Computed values

* Ga2Si2O7 [P-1]: r2SCAN meta-GGA volume 11.0 A^3/atom
* Sn4MgTe5 [I4/m]: LAK volume 34.4 A^3/atom
* Al2Ir2Ni2MnTi [P-4m2]: r2SCAN meta-GGA volume 13.3 A^3/atom
* BiNa2CsBr6 [R3], +1.2% biaxial strain parallel to (0001): DFT (PBEsol) volume 35.2 A^3/atom